Simulation summary

TaZn2 (space group Fd-3m) was studied in MACE-MPA-0 (machine-learned potential), where its cell volume equals 356.0 Å³ and its number of formula units Z equals 8.